Calculated properties

With r2SCAN, we obtain for Al<sub>2</sub>CS (P-4m2, #115) (remark: signs depend on the cell's orientation) a SHG coefficient d<sub>31</sub> of 7.53 pm/V.
Calculations on MgZn<sub>3</sub>Se<sub>3</sub>Te (P3m1, #156) ((11-20)-plane biaxial strain: +1%, cell clamped out of plane) with PET-OMAD-S (machine-learned potential) (remark: without LO-TO splitting) yield a maximum zone-center phonon frequency (no LO-TO splitting) of 289 cm^-1.
Calculations on Sc4CuZn (P4/mmm) with r2SCAN yield a partial DOS of Sc 3d states at E<sub>F</sub> per eV and Sc atom of 0.95, a partial DOS of Cu 3d states at E<sub>F</sub> per eV and Cu atom of 0.12 and a partial DOS of Zn 3d states at E<sub>F</sub> per eV and Zn atom of 0.014.
Calculations on PdPtCuAg (R3m, #160) with r2SCAN yield a bare plasma frequency ω<sub>pl</sub> of 6.49 eV, a Fermi velocity v<sub>F</sub> (rms) of 7.39 ×10⁵ m/s, a ρ<sub>0λ</sub> product of 9.07 ×10⁻¹⁶ Ω m², a min. plasma freq. of 5.05 eV, an ω<sub>p</sub>,max of 7.10 eV and a figure of merit ρλ along the optimal transport axis of 7.48 ×10⁻¹⁶ Ω m².
Calculations on La3GaOS5 (Pnma) with r2SCAN yield a dimensionless Fröhlich coupling strength for electrons of 1.51, an E<sub>b</sub> (electron polaron) of 58 meV, a polaronic electron mass of 0.71 m_e, a Fröhlich coupling constant α for holes of 1.82, a binding energy E<sub>pol</sub> of a hole polaron of 70 meV and a hole-polaron mass m<sub>pol</sub> of 1.1 m_e.
Calculations on zirconium hopping between interstitial positions in zinc-blende BAs (neutral) with r2SCAN yield a 3D migration barrier of 2.27 eV.
With r2SCAN+U shifted to the HSE06 gap, we obtain for Na<sub>2</sub>Ni<sub>3</sub>Cl<sub>8</sub> (R-3m, #166) an ordinary refractive index at 589 nm of 1.82 and a RI at 589 nm (along c) of 1.78.
Calculations on CdPb<sub>4</sub>S<sub>2</sub>Se<sub>3</sub> (Imm2, #44) with PET-MAD-S 1.6 (machine-learned potential) yield a mean atomic volume of 35.7 A^3/atom.
With r2SCAN, we obtain for CsLaW<sub>2</sub>O<sub>8</sub> (C2/c, #15) an effective mass of electrons at an angle of 11° to the normal of the (100) plane of 2.5 m_e, a m<sub>e</sub>* (11° from [001]) of 3.2 m_e and an electron mass parallel to the b-axis of 20 m_e.
With r2SCAN, we obtain for ordered Ni<sub>3</sub>Sn<sub>0.2</sub>Ge<sub>0.8</sub> (P4/mmm, #123) a resistivity–mean free path product along the worst axis of 53.3 ×10⁻¹⁶ Ω m² and a degree of spin polarization of the current of 10 %.
Calculations on As2TeSe6 (C2/m) with r2SCAN+rVV10 yield a mean Bader charge on arsenic atoms of 0.63 e, a mean Bader charge on tellurium atoms of 0.88 e and a mean Bader charge on selenium atoms of -0.36 e.
With r2SCAN+rVV10 and r2SCAN, we obtain for Ba2ScInS5 (Cmc21) (remark: signs depend on the cell's orientation) a piezoelectric charge coefficient d15 of 0.6 pC/N, a piezoelectric charge coefficient d24 of 4.4 pC/N, a piezoelectric charge coefficient d31 of -2.3 pC/N, a piezoelectric charge coefficient d32 of 3.5 pC/N and a piezoelectric charge coefficient d33 of 2.6 pC/N.
Calculations on electrons in K2TiSi6O15 (P-1) with HSE06+SOC (remark: The electrons are so heavy that they may hop rather than move in bands, which the calculation assumes) yield a maximum power factor divided by relaxation time at room temperature of 1.7 ×10¹⁰ W/(m K² s), a maximum power factor divided by relaxation time at 600 K of 1.4 ×10¹⁰ W/(m K² s) and a maximum power factor divided by relaxation time at 900 K of 1.2 ×10¹⁰ W/(m K² s).
With LDA, we obtain for CoRhIn<sub>4</sub> (Pmmm, #47) (superlattice, 2/2 stacking) a DOS near E<sub>F</sub> (about ±0.4 eV) of 0.601 states/eV per atom.
Calculations on the Mössbauer hyperfine parameters of 237Np in Rb<sub>2</sub>UNpSe<sub>6</sub> (Fm-3m, #225) with r2SCAN+rVV10 yield a δ(Np) relative to NpAl<sub>2</sub> of -2 mm/s and an eQV_zz(Np) of 0.00 mm/s.
Calculations on Nb6Cr5Fe (Immm) with r2SCAN yield a ΔH<sub>f</sub> of 0.15 eV atom⁻¹.
Calculations on ZnHfRuO<sub>6</sub> (P321, #150) with r2SCAN yield a mean atomic volume of 11.3 A^3/atom.
Calculations on NdHo<sub>3</sub>S<sub>6</sub> (P2<sub>1</sub>/m, #11) (evaluated at temperature T = 300 K) with r2SCAN yield a phonon thermal conductivity along the a axis of 2.5 W/(m·K), a phonon thermal conductivity along b of 4.4 W/(m·K) and a lattice thermal conductivity along the c axis of 3.4 W/(m·K).
With PET-OMat-S (machine-learned potential), we obtain for Cs<sub>5</sub>AgO<sub>2</sub>Te (P4/mmm, #123) a VRH shear modulus G of 6.48 GPa, a Young's modulus E in the Hill approximation of 17.18 GPa, an elastic stiffness constant C<sub>11</sub> of 28.03 GPa, an elastic stiffness constant C<sub>12</sub> of 7.56 GPa, an elastic stiffness constant C<sub>13</sub> of 11.48 GPa and an elastic stiffness constant C<sub>33</sub> of 31.19 GPa.
With r2SCAN, we obtain for Cs2CaH4 (I4/mmm) (at 300 K) a lattice contribution to the thermal conductivity of 3.6 W/(m·K), an isotope-pure lattice thermal conductivity (LTC) of 3.7 W/(m·K), a lattice thermal conductivity including grain-boundary scattering (100 nm grains) of 2.5 W/(m·K), a lattice component of thermal diffusivity of 3.0 mm²/s, a heat capacity at constant volume (C<sub>v</sub>) of 1.22 MJ/(m³ K) and a heat-capacity-weighted anharmonic phonon linewidth as a percentage of frequency of 6.7.
With r2SCAN, we obtain for CsF<sub>4</sub> (P2<sub>1</sub>/c, #14) a mean Bader charge on cesium atoms of 0.96 e and a mean Bader charge on fluorine atoms of -0.24 e.
With r2SCAN, we obtain for Zn<sub>2</sub>GeS<sub>4</sub> (I-42m, #121) an elastic shear modulus of 28 GPa and a Young's modulus E of 69 GPa.
With r2SCAN, we obtain for Mg<sub>2</sub>Si (Fm-3m, #225) (evaluated at temperature T = 300 K) a third-order force as a percentage of the second-order force for classical thermal displacements of 20, a percentage share of four-phonon interactions in the scattering of heat-conducting phonons of 9 and a tunnelling contribution as a percentage of thermal conductivity of 1.
Calculations on La<sub>Ge</sub> in α-GeTe (at the chemical potential limit most favorable to the defect) with r2SCAN+rVV10 with HSE06 band edges (remark: further charges may be stable) yield a charge-state +1 formation energy (E<sub>F</sub> at the VB maximum) of 1.31 eV and a charge-state 0 formation energy (E<sub>F</sub> at the VB maximum) of 2.04 eV.